Computed values

Crystal & Space group & Functional & Remark & Result \\
\hline
Ca$_{4}$Mg$_{3}$ & R$\bar{3}$ & r2SCAN meta-GGA & - & colour CIELAB (L*) 83; colour CIELAB (a*) 3; colour CIELAB (b*) 5; colour CIELAB (C*) 6 \\
Pd$_{3}$Cu$_{13}$ & Amm2 & r2SCAN meta-GGA & - & computed band gap 0.00 eV \\
As$_{3}$P & Cmcm & r2SCAN meta-GGA & - & states at the Fermi level 0.069 per eV per atom \\
Ba2PtCuAl4 & Amm2 & r2SCAN meta-GGA & metallic, and in good metals electrons carry most of the heat & bulk over shear modulus 1.71; longitudinal sound speed 4.21 km/s; transverse sound speed 2.41 km/s; mean sound speed 2.68 km/s; Debye temperature 276 K; minimum lattice thermal conductivity 0.60 W/(m K) \\
MgAu3Ga & Pmmn & r2SCAN meta-GGA & - & electrons per atom (filled shells, Au 5d) 9.7; band centre from the Fermi level (filled shells, Au 5d) -4.98 eV; electrons per atom (filled shells, Ga 4s) 1.5; band centre from the Fermi level (filled shells, Ga 4s) -6.47 eV; electrons per atom (filled shells, Ga 4p) 2.5; band centre from the Fermi level (filled shells, Ga 4p) -3.62 eV \\
amorphous Ge24Sb24Te52 & - & HSE06 hybrid DFT & a learned potential made the glass & computed gap without tail states 1.200 eV \\
FeRh$_{4}$Zn$_{2}$Ga & P4/mmm & r2SCAN meta-GGA & - & states at the Fermi level 0.33 per eV per atom \\
Pd$_{6}$ZnAl & Cmmm & r2SCAN meta-GGA & metallic, and in good metals electrons carry most of the heat & bulk over shear modulus 3.58; longitudinal sound speed 4.73 km/s; transverse sound speed 2.13 km/s; mean sound speed 2.41 km/s; Debye temperature 293 K; minimum lattice thermal conductivity 0.84 W/(m K) \\